Crystal  Symmetry  Theory  Result
ordered InAs0.5Sb0.5  P-4m2, No. 115  PET-MAD-S 1.6 (machine-learned potential)  unit cell volume (4 atoms) 126.2 Å³
VB  P21/m, No. 11  DFT (r2SCAN)  unit cell volume (Z = 2) 35.96 Å³; volume per atom 8.990 Å³
ilmenite NaBiO3  -  r²SCAN+rVV10  unit cell volume (hexagonal axes) 422.0 Å³; number of formula units Z 6
CuBeGaSe3  Cm, No. 8  r²SCAN+rVV10  unit cell volume (12 atoms) 239.3 Å³
Ba3GaSe5  P-1, No. 2  r²SCAN+rVV10  unit cell volume 1103 Å³; number of atoms in the cell 36; volume per atom 30.63 Å³
Mg4CrN4Se  I-4, No. 82  r²SCAN+rVV10  unit cell volume 274.4 Å³; number of atoms in the cell 20
AgBiW2O8  I-4, No. 82  hybrid DFT (HSE06)  unit cell volume 328.3 Å³; number of formula units Z 2
ordered PbS0.125Se0.75Te0.125  Cmmm, No. 65  DFT (r2SCAN)  unit cell volume (32 atoms) 951.7 Å³; volume per atom 29.74 Å³
VZnGa2  P4/mmm, No. 123  DFT (PBEsol)  unit cell volume 55.50 Å³; number of formula units Z 1
Pb3O4  P21/c, No. 14  DFT (LDA)  unit cell volume (14 atoms) 243.4 Å³
Y2Ag3  I4/mmm, No. 139  DFT (r2SCAN)  unit cell volume 223.3 Å³; number of formula units Z 2
Ca6SSe5  C2/m, No. 12  PET-OMat-S+D3(BJ) (machine-learned potential)  unit cell volume (Z = 2) 596.8 Å³